DFT results

| crystal | space group | method | result |
|---|---|---|---|
| YInGaAlN4 | Pm | HSE06 | largest normal-mode wavenumber at the simulation cell's Brillouin-zone center 727.8 1/cm; mixing enthalpy with respect to Pmm2 YGa2AlN4 and Pmm2 YIn2AlN4 1.615 meV atom⁻¹ |
| Tl3VSe4 | I-43m, cubic | PBEsol | largest normal-mode wavenumber at the simulation cell's Brillouin-zone center 373.1 1/cm |
| Au2InBi2Sb | P-4m2 | PET-MAD-S 1.6 (machine-learned potential) | largest normal-mode wavenumber at the simulation cell's Brillouin-zone center 113.2 1/cm |
| chalcopyrite AgInSe2 | I-42d, tetragonal | PBEsol | largest normal-mode wavenumber at the simulation cell's Brillouin-zone center 203.2 1/cm |
| Ba3Sr3B2P2O6 | P-6m2, hexagonal | r2SCAN+D3(BJ) | largest normal-mode wavenumber at the simulation cell's Brillouin-zone center 1239 1/cm; mixing enthalpy with respect to P63/mmc Sr3BPO3 and P63/mmc Ba3BPO3 19.17 meV atom⁻¹ |
| ZrTaMn2 | Cmmm, orthorhombic | SevenNet-l3i5 (machine-learned potential) | largest normal-mode wavenumber at the simulation cell's Brillouin-zone center 207.7 1/cm |
| TlO3Br | R3m | r²SCAN | largest normal-mode wavenumber at the simulation cell's Brillouin-zone center 801.6 1/cm |
| CoNiF2Br2 | Pm | rVV10 | largest normal-mode wavenumber at the simulation cell's Brillouin-zone center 355.3 1/cm; largest single-site spin moment (m_max) 2.521 Bohr magnetons; mixing enthalpy with respect to P21/m CoFBr and P21/m NiFBr 6.853 meV atom⁻¹ |
| Sn4Si3Ge3 | Cm, monoclinic | r²SCAN | largest normal-mode wavenumber at the simulation cell's Brillouin-zone center 384.0 1/cm; mixing enthalpy with respect to C2/m Sn2Si3 and C2/m Sn2Ge3 7.016 meV atom⁻¹ |
| ScNi4In | Cmmm, orthorhombic | MACE-MPA-0 (machine-learned potential) | largest normal-mode wavenumber at the simulation cell's Brillouin-zone center 316.1 1/cm |
| CaLaCd2Si2 | Imm2, orthorhombic | MACE-MPA-0 (machine-learned potential) | largest normal-mode wavenumber at the simulation cell's Brillouin-zone center 280.3 1/cm |
| Ba2ZrSnO6 | Fm-3m, cubic | rVV10 | largest normal-mode wavenumber at the simulation cell's Brillouin-zone center 739.8 1/cm |
| Sr3Mg3N2Sb2 | Fmmm, orthorhombic | LDA | largest normal-mode wavenumber at the simulation cell's Brillouin-zone center 429.9 1/cm |
| Ga3Al3Te2SeS3 | P31m, trigonal | r2SCAN+D3(BJ) | largest normal-mode wavenumber at the simulation cell's Brillouin-zone center 416.3 1/cm; mixing enthalpy with respect to P3m1 GaAlTeS and P3m1 GaAlSeS -1.680 meV atom⁻¹ |
| Y2Ir6B | Fm-3m, cubic | HSE06 | largest normal-mode wavenumber at the simulation cell's Brillouin-zone center 617.2 1/cm; polycrystalline Poisson's ratio ν (Hill average) 0.265; longitudinal sound velocity vl (polycrystalline) 5.138 km/s; transverse acoustic velocity vT in polycrystalline form 2.907 km/s; Debye temperature derived from elastic moduli 389.2 K |
| Al2S3 | Cc, monoclinic | r²SCAN | largest normal-mode wavenumber at the simulation cell's Brillouin-zone center 504.0 1/cm |